formula & space group & system & theory & remark & result & experimental value \\
\hline
La2Te2S & Cmc21 & - & r²SCAN+rVV10 & - & energy above the ground-state hull 41 meV/atom; cohesive energy Ec 5.38 eV atom⁻¹; crystal density 5.66 g/cm^3; energy of formation including the spin-orbit interaction -2.070 eV atom⁻¹ & - \\
tetragonal Ca-Sc-Pd compound Ca₂ScPd₉ & P4/mmm & - & r2SCAN & - & bare plasma frequency ωpl 4.02 eV; rms Fermi velocity ⟨v_F²⟩^(1/2) 3.87 ×10⁵ m/s; bulk resistivity × electron mean free path 14.5 ×10⁻¹⁶ Ω m²; plasma frequency along the direction where it is lowest 3.87 eV; Drude plasma energy (maximum over directions) 4.10 eV; resistivity × MFP along the best axis 14.3 ×10⁻¹⁶ Ω m² & - \\
rhombohedral indium gallium phosphide In₃GaP₄ & R3m & - & PET-OMat-S (machine-learned potential) & - & directionally averaged lattice thermal conductivity κL at room temperature 33.74 W m-1 K-1; 300 K lattice thermal conductivity (LTC) transverse to the c axis 34.46 W m-1 K-1; κL along the c axis at room temperature 32.30 W m-1 K-1; mean κ_lat of the monoisotopic crystal at room temperature 34.13 W m-1 K-1 & - \\
monoclinic VClF & C2/m & - & r²SCAN+U+rVV10 & - & hole DOS effective mass 13 m0; effective valence band density of states (300 K) 1.1e+21 cm⁻³; valence-band separation Ev1 − Ev2 within the VBM spin channel 0.11 eV & - \\
orthorhombic terbium titanium vanadium nitride TbTiVN₄ & Pna2₁ & - & r2SCAN & - & atomic volume 13 A^3/atom & - \\
triclinic sodium bismuth fluoride Na₆BiF₁₂ & P1̄ & - & r2SCAN & - & total ms (with SOC) 1.00 μB per formula unit & - \\
scandium aluminate perovskite & Pnma & Se_O defect (site 2 of 2), 1 out of 24 & HSE06 & - & calculated largest eigenvalue gap in the neighborhood of the Fermi level 5.226 eV; calculated energy of the lowest unoccupied state relative to the highest occupied state 5.226 eV & - \\
rhombohedral scandium hafnium nitride Sc₄HfN₄ & R3̄m & - & r2SCAN & - & superconducting Tc (mu* = 0.10) 1.1 K; superconducting Tc (mu* = 0.16) 0.10 K & - \\
scheelite-type samarium arsenate & - & for T = 600 K & r2SCAN & - & intragrain lattice thermal conductivity along a for a grain size of 100 nm 3.8 W m-1 K-1; lattice thermal conductivity κL of an individual 100 nm crystallite along the b axis 3.8 W m-1 K-1; c-axis κph within one 100 nm crystallite 2.8 W m-1 K-1 & - \\
(100) monoclinic AgZnB₄C₁₆N₁₆ surface & C2/m & - & r²SCAN+rVV10 & - & surface energy γ 0.3 J m-2 & - \\
monoclinic W-Mo compound W₅Mo & C2/m & (100) plane strained biaxially by +3.6%, remaining dimensions unchanged & PET-OMat-S (machine-learned potential) & - & energy relative to the unstrained structure 79.50 meV/atom; ⟨σ∥⟩ (tension positive) 20.32 GPa & - \\
orthorhombic zinc tin nitride & Pna2₁ & - & r²SCAN+rVV10 & - & enthalpy of formation -0.2 eV atom⁻¹ & - \\
monoclinic sodium neptunium oxide Na₅NpO₆ & C2/m & (100) plane strained biaxially by +2.25%, remaining dimensions unchanged & PBEsol & - & hole effective mass mh* harmonically averaged over directions 3.260 m0; energy relative to the unstrained structure 5.155 meV/atom; ⟨σ∥⟩ (tension positive) 2.691 GPa & - \\
tetragonal Mg-Ag-Zn compound Mg₃Ag₂Zn & P4/mmm & - & r2SCAN & - & hyperbolic bandwidth 0.00 eV; average interband dielectric loss factor ε″ over the 800–2500 nm band 31 & - \\
rhombohedral B₂NP & R3m & (101̄0) plane strained biaxially by +4.5% & HSE06 & - & calculated band gap 0.6 eV & - \\
BaNd2CuO5 & P4/mbm & - & r2SCAN & - & percentage change in lattice constant a for a volume change of 1% 0.35; percent change in lattice parameter c per 1% change in volume 0.30 & - \\
orthorhombic V-Ru-Rh compound V₅Ru₆Rh & Immm & - & r2SCAN & - & bare plasma frequency ωpl 3.15 eV; rms Fermi velocity ⟨v_F²⟩^(1/2) 2.57 ×10⁵ m/s; bulk resistivity × electron mean free path 14.7 ×10⁻¹⁶ Ω m²; plasma frequency along the direction where it is lowest 2.75 eV; Drude plasma energy (maximum over directions) 3.74 eV; resistivity × MFP along the best axis 11.0 ×10⁻¹⁶ Ω m² & - \\
tetragonal AgIn₂SbTe₂ & I4̄m2 & - & r²SCAN, harmonic & - & min ω_opt(Γ) (r2SCAN, < 0 if imaginary) 30 cm⁻¹; frequency of the top phonon branch at Γ at the r2SCAN level, ignoring LO-TO splitting 177 cm⁻¹; minimum r2SCAN phonon frequency at cell-doubling zone-boundary points (negative if imaginary) 24 cm⁻¹; highest phonon frequency calculated with r2SCAN 187 cm⁻¹; phonon DOS centroid (r2SCAN) 105 cm⁻¹; upper edge divided by lower edge of the lowest-frequency gap in the r2SCAN phonon spectrum (set to 1 without a gap) 1.06 & - \\
orthorhombic Y-Pd-Ag compound Y₆PdAg₅ & Cmmm & - & r2SCAN & - & single-crystal elastic constant C44 32.7 GPa; single-crystal elastic constant C55 32.4 GPa; single-crystal elastic constant C66 26.4 GPa & - \\
HfCu2Zn & P4/mmm & on the lattice of TiCu2Zn & SCAN & - & density of states within about 0.2 eV of the Fermi energy 0.543 states/eV per atom; mean Fermi speed 6.329 10⁵ m/s & - \\
orthorhombic silver niobium oxide AgNb₃O₈ & Ibam & Ag_Nb defect, 8j, frac. coords. 0.24 0.23 0 & r²SCAN with HSE06 band edges & - & (-2/-3) thermodynamic transition level above the valence band edge 1.53 eV; (-2/-3) thermodynamic transition level below the conduction band edge 1.51 eV; (-3/-4) thermodynamic transition level above the valence band edge 2.15 eV; (-3/-4) thermodynamic transition level below the conduction band edge 0.89 eV & - \\
rhombohedral strontium aluminum antimonide SrAl₂Sb₂ & R3̄m & for T = 600 K & r²SCAN+rVV10 & - & lattice heat conductivity 4.6 W m-1 K-1; isotopically pure lattice thermal conductivity 4.6 W m-1 K-1; κL at 100 nm grain size 3.5 W m-1 K-1; lattice contribution to the thermal diffusivity 3.3 mm²/s; constant-volume volumetric heat capacity ρc_v 1.37 MJ/(m³ K); heat-capacity-weighted mean anharmonic linewidth relative to frequency (%) 1.8 & - \\
cubic LaAlO3 & Pm-3m & -1% biaxial strain in the (001) plane & GW (G0W0@PBE) & - & calculated band gap 4.6 eV & unstrained LaAlO3 (amorphous): band gap = 5.6 eV \\
BaSrAuZn & R3m & - & PBEsol & without LO-TO splitting & highest optical phonon frequency at Γ 161 cm⁻¹ & - \\
monoclinic LaYO₃ (lanthanum yttrium oxide) & Cm & - & r2SCAN & - & atomic volume 15 A^3/atom & - \\
triclinic C₁₄H₂₄Cu₂O₁₈ & P1̄ & - & r²SCAN+rVV10 & - & electric field gradient (EFG) Vzz at copper nuclei -13.2 ×10²¹ V/m²; asymmetry parameter of the electric field gradient at Cu 0.11; Cu NQCC (absolute value) 70.1 MHz; highest Cu NQR frequency 35.1 MHz & - \\
monoclinic potassium thallium palladium oxide K₃TlPd₃O₈ & C2/m & - & r2SCAN & - & enthalpy of formation -0.9 eV atom⁻¹ & - \\
monoclinic gallium oxide & - & Sn_Ga–Be_Ga pair & HSE06 & - & (+1/0) thermodynamic transition level above the valence band edge 0.82 eV; (+1/0) thermodynamic transition level below the conduction band edge 3.37 eV & - \\
monoclinic lanthanum scandium gallium oxide La₂ScGaO₆ & P2₁/c & for T = 300 K & r2SCAN & - & frequency at which the normalised accumulated lattice thermal conductivity reaches 50% 54 cm⁻¹; frequency at which the normalised accumulated lattice thermal conductivity reaches 90% 184 cm⁻¹ & - \\
Ba5Ir2 & C2/c & - & r2SCAN & - & single-crystal elastic constant C46 0.7 GPa & - \\
rock salt gallium phosphide & - & - & MN12-SX & - & calculated band gap 0.0 eV & GaP (F-43m): band gap = 2.3 eV (p-type) \\
(100) orthorhombic lead titanium oxide PbTi₂O₅ surface & Pmmn & 5.6 Å thick & WC & - & surface ionization energy 5.2 eV & - \\